Simulation summary

Compound  Symmetry  Functional  Remark  Result
tetragonal TaRhCu2  No. 119  DFT-r2SCAN  elastically unstable  density ρ 12.6 g/cm3
a-Si–Al–Mg–O (22.9 at.% Si, 11.1 at.% Al, 1.8 at.% Mg and 64.2 at.% O)  -  r2SCAN+rVV10  a learned potential made the glass  density ρ 2.470 g/cm3; Young's modulus E 80.656 GPa; average coordination number of the cations 4.112; average bond length 1.698 Å; formation energy -2.993 eV atom⁻¹